| Compound | Space group | System | Functional | Specific surface energy [J m-2] |
|---|---|---|---|---|
| Sn$_{8}$BePd$_{39}$Sc$_{7}$Si(110) slab | Imm2, No. 44 | - | DFT-r2SCAN | 1.4 |
| TiBa$_{2}$Se$_{4}$(10-1) slab | P2$_{1}$/m, No. 11 | top layer Ba, then Se | r²SCAN+rVV10 | 0.4 |
| K3Sr2SbO6 | C2/m | (001) surface | DFT-r2SCAN | 0.6 |
| half-Heusler NbRuSb | F-43m | (110) surface, ending in NbRuSb over NbRuSb | DFT-r2SCAN | 2.0 |